ZrPtZn in Cmcm
functional: rMS-RPBEl
mean density of states in a window of roughly ±0.2 eV centred on EF: 0.517 states/eV per atom

W2MoSe6(0001) surface in P3m1, outermost layer Se, subsurface W, Se, Se, W, Se and Se and, on the other side, outermost layer Se, subsurface Mo, Se and Se
functional: r²SCAN+rVV10
avg. surface energy γs: 0.13 J m-2
energy per unit area to cleave the crystal: 16.1 meV/Å²
mean surface stress (fxx + fyy)/2 (tension positive): 0.0 N/m

BaY2CoO5 in P2_1/c, temperature: 300
functional: Boltzmann equation in r²SCAN+U
remark: without scattering by spins
mean phonon thermal conductivity κph at 300 K calculated using r2SCAN with a Hubbard U correction: 2.73 W m⁻¹ K⁻¹
lattice thermal conductivity along the least conductive direction at 300 K (BTE, r2SCAN+U): 2.39 W m⁻¹ K⁻¹
lattice thermal conductivity anisotropy κ_max/κ_min at 300 K (r2SCAN+U, BTE): 1.35

La2Fe2C2N in C2/m
functional: DFT-r2SCAN
bare plasma frequency ωpl: 1.64 eV
vF,rms: 2.35 ×10⁵ m/s
ρ0λ product: 46.3 ×10⁻¹⁶ Ω m²
ωp,min: 1.31 eV
ħω_p (max): 1.88 eV
ρ0λ along the best axis: 37.5 ×10⁻¹⁶ Ω m²

Cu3TaSe3S in R3m
functional: r²SCAN with spin–orbit coupling
σaa/τ at zero doping and T = 900 K: 0.00018 ×10¹⁸ per Ω m s
intrinsic electrical conductivity in the c direction divided by the relaxation time at 900 K: 0.00018 ×10¹⁸ per Ω m s

LiBrO4·H2O(101) surface in C2/c, outermost layer half a plane of O, subsurface half a plane of O and H, from the bulk band edges
functional: DFT-HSE06
CBM depth below vacuum: 3.87 eV

Chevrel-phase TmMo6S8
functional: DFT-r2SCAN
unscreened intraband plasma energy: 1.49 eV
minimum Drude plasma frequency over polarization directions: 0.98 eV
position of the lowest plasmon resonance: 21.86 eV
solar absorptance αs (opaque): 60 %
daylight transmittance of a 10 nm film: 24 %
hyperbolic bandwidth: 0.00 eV

SnSTe in P3m1
functional: DFT (LDA)
computed energy band gap: 0.00 eV